First-principles data

## AlBAs2 (P-4m2)
DFT (PBEsol) results
volume of the unit cell (8 atoms): 143.8 Å³

## ordered GaP0.5As0.5 (P-4m2)
DFT (PBEsol) results
cell volume V: 170.7 Å³
number of atoms in the cell: 8
volume per atom: 21.34 Å³

## ordered Hf0.5Zr0.5Cu (P4mm)
HSE06 hybrid DFT results
conventional cell volume: 69.28 Å³
number of atoms in the cell: 4

## P2O2Te (I4/mmm)
DFT (PBEsol) results
cell volume (10 atoms): 137.9 Å³

## B4AsP3 (Pmn21)
HSE06 hybrid DFT results
cell volume V: 192.6 Å³
number of formula units Z: 2

## YCuZn (C2/m)
r2SCAN meta-GGA results
cell volume: 222.4 Å³
number of formula units Z: 4

## ordered ScRh2In0.5Al0.5 (P4/mmm)
r2SCAN meta-GGA results
conventional cell volume: 124.5 Å³
number of atoms in the cell: 8
volume per atom: 15.56 Å³

## Bi2S2BrI (Pmm2)
HSE06+D3 results
volume of the unit cell: 204.2 Å³
number of formula units Z: 1

## Fe5Co4Ni (P4/mmm)
MACE-MPA-0 (machine-learned potential) results
unit cell volume (10 atoms): 116.9 Å³

## MgHf3N4 (I4/mmm)
r2SCAN meta-GGA results
unit cell volume (Z = 2): 178.8 Å³

## Ba2CdI3Br3 (P31m)
r²SCAN+rVV10 results
unit cell volume: 319.5 Å³
number of atoms in the cell: 9

## InGeTe3 (R-3)
DFT-LDA results
cell volume V (hexagonal axes): 908.0 Å³
number of atoms in the cell: 30

## WCu4 (R-3m)
EAM (force field) results
cell volume (hexagonal axes): 204.1 Å³
number of formula units Z: 3
volume per atom: 13.61 Å³

## LiAlSn2O6 (Pmm2)
DFT (PBE) results
volume of the unit cell (10 atoms): 126.2 Å³
volume per atom: 12.62 Å³

## ordered Mg0.75Zn0.25SiN2 (P1)
DFT (PBE) results
unit-cell volume (16 atoms): 172.5 Å³

## Bi3SbS4O4 (Amm2)
SOGGA results
cell volume V: 429.9 Å³
number of formula units Z: 2
volume per atom: 17.91 Å³

## CuAu2Zn (P4/mmm)
MACE-MPA-0 (machine-learned potential) results
unit cell volume (Z = 1): 62.21 Å³

## ordered Mg0.2Cd0.8S0.2Se0.8 (Imm2)
DFT (PBEsol) results
unit cell volume (20 atoms): 539.1 Å³

## Au2InAlS2Se2 (C2)
r2SCAN meta-GGA results
unit cell volume: 399.0 Å³
number of formula units Z: 2
volume per atom: 24.94 Å³

## Nb4V2In3C3 (C2/c)
r2SCAN meta-GGA results
unit cell volume (48 atoms): 720.5 Å³

## GeSi11 (Pmm2)
optB88-vdW results
unit-cell volume: 247.8 Å³
number of atoms in the cell: 12

## Ti2TaAl5 (Pmmm)
DFT (PBEsol) results
unit cell volume (8 atoms): 125.9 Å³
volume per atom: 15.74 Å³

## Re2Fe7 (P-3m1)
r2SCAN meta-GGA results
unit-cell volume (9 atoms): 112.5 Å³

## C2SO4F4 (P2_1/c)
r²SCAN+rVV10 results
unit-cell volume (Z = 4): 557.9 Å³

## c-Si
DFT-LDA results
unit-cell volume: 159.6 Å³
number of atoms in the cell: 8

## Ba2LaTaO6 (P21/c)
r2SCAN meta-GGA results
volume of the conventional unit cell (Z = 2): 323.8 Å³
volume per atom: 16.19 Å³

## Mg3Ta2N4 (P6_3/mmc)
r2SCAN meta-GGA results
unit-cell volume: 209.0 Å³
number of atoms in the cell: 18

## zinc-blende ZnS (F-43m)
AM05 results
unit cell volume (8 atoms): 154.2 Å³
volume per atom: 19.28 Å³

## LiSrCa2Ag (Amm2)
r2SCAN meta-GGA results
unit-cell volume: 341.2 Å³
number of formula units Z: 2

## Mg4Pt4Zn3In (P-43m)
DFT (PBEsol) results
cell volume V: 227.5 Å³
number of formula units Z: 1
volume per atom: 18.96 Å³

## AlNbSe2I5 (C2/m)
r²SCAN+rVV10 results
unit cell volume: 1269 Å³
number of formula units Z: 4

## alpha-GaF3
r2SCAN meta-GGA results
unit cell volume (hexagonal axes): 276.5 Å³
number of atoms in the cell: 24
volume per atom: 11.52 Å³